According to r2SCAN+U, NaFeW2O8 (sodium iron double tungstate) (P2/c) has a theoretical density of 6.76 g/cm^3 and an E_hull (compound itself excluded from the hull) of -15 meV per atom. At the r2SCAN+rVV10 level, a-Te63Ge37 (remark: a learned potential made the glass) shows a density (d) of 5.430 g/cm^3, a Young's modulus E of 23.364 GPa, a ⟨CN⟩ of 2.810, an average bond distance of 2.702 Å and a ΔE_form of 0.059 eV per atom. According to r²SCAN, Ni57Zn43 metallic glass (remark: a learned potential made the glass; some cells are partly ordered) has a mass per unit volume of 8.62 g/cm^3. At the r²SCAN level, Mn3Pd2Zn (C2/m) shows a theoretical density of 8.24 g/cm^3, an E_hull (compound itself excluded from the hull) of 50 meV per atom, a cohesive energy (E_coh) of 3.58 eV per atom and a density of states at the Fermi level of 0.40 per eV per atom. At the r²SCAN level, amorphous W55Mo40N5 (remark: a learned potential made the glass; some cells are partly ordered) shows a mass per unit volume of 14.7 g/cm^3. At the r2SCAN+rVV10 level, a-Se66Sb27In7 (remark: a learned potential made the glass) shows a density (d) of 5.174 g/cm^3, a Young's modulus E of 21.818 GPa, an average bond distance of 2.643 Å and a ΔE_form of -0.204 eV per atom. At the r²SCAN level, YCuAs (P6_3/mmc) shows a theoretical density of 6.662 g/cm^3, an average nearest-neighbor distance of 2.578 Å, a unit cell dimension a of 4.034 Å, a c lattice constant of 8.043 Å and a mean distance between the copper site and the 3 closest atoms of 2.329 Å. At the r²SCAN level, Sr5Pd (Pmma) shows a theoretical density of 3.33 g/cm^3. At the r²SCAN level, Co74Hf14Si12 metallic glass (remark: a learned potential made the glass) shows a density (d) of 9.731 g/cm^3, a ⟨CN⟩ of 12.375, an average bond distance of 2.593 Å and a ΔE_form of -0.129 eV per atom. According to r²SCAN, LaMg3N3 (R-3m) has a theoretical density of 4.20 g/cm^3, an E_hull (compound itself excluded from the hull) of 86 meV per atom and a cohesive energy (E_coh) of 4.36 eV per atom. At the r²SCAN level, SnSi2O6 (C2/c) shows a theoretical density of 3.99 g/cm^3, an E_hull (compound itself excluded from the hull) of 81 meV per atom and a cohesive energy (E_coh) of 5.85 eV per atom. At the r²SCAN level, Sr3Co8Si4 (I4/mmm) shows a theoretical density of 5.10 g/cm^3, an E_hull (compound itself excluded from the hull) of 29 meV per atom, a cohesive energy (E_coh) of 4.42 eV per atom and a density of states at the Fermi level of 0.36 per eV per atom.